crystal  space group  functional  result
monoclinic CaHfZnSb<sub>3</sub>  P2<sub>1</sub>/m  r2SCAN+rVV10  Zn–Sb nearest-neighbor distance 2.66 Å; Hf–Sb nearest-neighbor distance 2.87 Å; Ca–Sb nearest-neighbor distance 3.22 Å
triclinic C<sub>10</sub>H<sub>12</sub>N<sub>4</sub>O<sub>2</sub>SZn  P-1  r2SCAN+rVV10  N–H nearest-neighbor distance 1.02 Å; C–H nearest-neighbor distance 1.08 Å; C–O nearest-neighbor distance 1.26 Å; C–N nearest-neighbor distance 1.30 Å; closest N–N contact distance 1.34 Å; C–S nearest-neighbor distance 1.73 Å
tetragonal Ni<sub>2</sub>AgZn<sub>3</sub>  P4/mmm  r²SCAN  Ni–Zn nearest-neighbor distance 2.48 Å; closest Ag–Ag contact distance 2.74 Å
tetragonal SrFe<sub>4</sub>Ge<sub>6</sub>  I-42m  r²SCAN  Fe–Ge nearest-neighbor distance 2.34 Å; Sr–Ge nearest-neighbor distance 3.15 Å
orthorhombic Sc<sub>6</sub>PtZn<sub>5</sub>  Cmmm  r²SCAN  Sc–Pt nearest-neighbor distance 2.84 Å; Sc–Zn nearest-neighbor distance 2.84 Å
monoclinic NaMnP<sub>2</sub>O<sub>7</sub>  P2<sub>1</sub>  r2SCAN+U  P–O nearest-neighbor distance 1.50 Å; Mn–O nearest-neighbor distance 1.93 Å; Na–O nearest-neighbor distance 2.33 Å
C26H24N6O4  P-1  r2SCAN+rVV10  H–N nearest-neighbor distance 1.04 Å; C–H nearest-neighbor distance 1.08 Å; C–O nearest-neighbor distance 1.25 Å; closest N–N contact distance 1.26 Å; closest C–C contact distance 1.38 Å
trigonal Ba<sub>3</sub>YbNb<sub>2</sub>O<sub>9</sub>  P-3m1  r²SCAN  Nb–O nearest-neighbor distance 1.94 Å; Yb–O nearest-neighbor distance 2.24 Å; Ba–O nearest-neighbor distance 2.92 Å
orthorhombic SrAu<sub>10</sub>In  Pmmm  r²SCAN  closest Au–Au contact distance 2.74 Å; Au–In nearest-neighbor distance 2.96 Å; Sr–Au nearest-neighbor distance 3.27 Å
monoclinic Ba<sub>3</sub>Cu<sub>2</sub>PuO<sub>9</sub>  C2/m  r²SCAN  Cu–O nearest-neighbor distance 1.95 Å; Pu–O nearest-neighbor distance 1.96 Å; Ba–O nearest-neighbor distance 2.70 Å
monoclinic Sn<sub>3</sub>Se<sub>2</sub>S<sub>2</sub>  C2/m  r2SCAN+rVV10  Sn–S nearest-neighbor distance 2.62 Å; Sn–Se nearest-neighbor distance 2.65 Å
monoclinic BaCaPtO<sub>3</sub>  C2/m  r²SCAN  Pt–O nearest-neighbor distance 2.00 Å; Ca–O nearest-neighbor distance 2.36 Å; Ba–O nearest-neighbor distance 2.52 Å
orthorhombic ScRhGe  Pnma  r²SCAN  Rh–Ge nearest-neighbor distance 2.48 Å; Sc–Ge nearest-neighbor distance 2.85 Å
tetragonal Li<sub>3</sub>Hg<sub>2</sub>Tl  P4/mmm  r²SCAN  Li–Hg nearest-neighbor distance 2.85 Å; Li–Tl nearest-neighbor distance 2.99 Å
monoclinic La<sub>4</sub>Ge<sub>2</sub>SeS  P2/m  r2SCAN+rVV10  La–Ge nearest-neighbor distance 3.03 Å; La–S nearest-neighbor distance 3.08 Å; La–Se nearest-neighbor distance 3.11 Å
ScRu2Al10  Cmcm  r²SCAN  Ru–Al nearest-neighbor distance 2.54 Å; closest Al–Al contact distance 2.62 Å; Sc–Al nearest-neighbor distance 3.06 Å